Compound, Space group, Method, Result
Ga2AlP3, P3m1, HSE06 hybrid DFT, volume of the conventional unit cell (Z = 2) 245.5 Å³
CoCu5, P2/m, DFT (PBEsol), unit cell volume (Z = 1) 66.98 Å³; volume per atom 11.16 Å³
AlGa2Zr, Fm-3m, AM05, volume of the unit cell (Z = 4) 280.6 Å³
AsBaO6V, P-31m, MS0, conventional cell volume (Z = 2) 247.9 Å³; volume per atom 13.77 Å³
WRuCoAl, Pmmm, HSEsol, cell volume V (4 atoms) 53.26 Å³; volume per atom 13.32 Å³
Rh5Ni, P4/mmm, r2SCAN meta-GGA, unit-cell volume 79.22 Å³; number of atoms in the cell 6
LaLuO3, R-3, r2SCAN meta-GGA, cell volume V (hexagonal axes) 465.0 Å³; number of atoms in the cell 30
CaIrZn3, Cmcm, r2SCAN meta-GGA, unit cell volume (Z = 4) 359.8 Å³